Computed values

## CsVO3 (cesium metavanadate) in Pbcm
r²SCAN, harmonic results
zero-point energy (r2SCAN): 62.9 meV atom⁻¹
S_vib(298 K, r2SCAN): 144.0 J/(mol K)

## InNb6Si in F4132
r²SCAN, harmonic results
zero-point energy (r2SCAN): 30.1 meV atom⁻¹
S_vib(298 K, r2SCAN): 268.8 J/(mol K)